Task: estimate the r2SCAN result for BaAl2O4 (barium monoaluminate) in P-62c, no. 190.
Answer: net magnetic moment μ 0.00 μ_B/atom

Task: estimate the r2SCAN result for Sr2MgAl3 intermetallic in P6_3/mmc, no. 194.
Answer: net magnetic moment μ 0.00 μ_B/atom